Simulation summary

Rb3Cl2F (Immm, no. 71)
functional: HSE06
theoretical bandgap: 6.31 eV

MgCoCr4O8 (F-43m)
functional: HSE06
high-frequency dielectric constant: 4.32
refraction index: 2.08
double refraction: 0.000
sub-gap reflectivity R: 0.123
electronic polarizability αe: 18.2 Å³ per formula unit

AcPtP (P63/mmc)
functional: HSE06
theoretical bandgap: 0.00 eV

SnVCl6 (P-31c, no. 163)
functional: r²SCAN+U+rVV10
mean local plus induced spin moment per V atom: 3 μB

Ba5AgSi2 (I4/mcm, no. 140)
functional: r2SCAN
enthalpy of formation: -0.35 eV/atom

BaReO4F (C2/m, no. 12)
functional: r2SCAN
electron band mass: 3.40 m_e

NiPdAuIn (F-43m, no. 216)
functional: r2SCAN
reflectance at 450 nm: 53 %
reflectance at 550 nm: 58 %
reflectance at 633 nm: 60 %
reflectance at 650 nm: 60 %

PuAlSiH (P-6m2, no. 187)
functional: r2SCAN
zz component of the Al electric-field-gradient tensor in its principal axis system: 2.44 ×10²¹ V/m²
ηQ(Al): 0.04
magnitude of the Al quadrupole coupling constant: 8.64 MHz
frequency of the uppermost Al NQR line: 2.59 MHz
zz component of the Si electric-field-gradient tensor in its principal axis system: -0.12 ×10²¹ V/m²
ηQ(Si): 0.46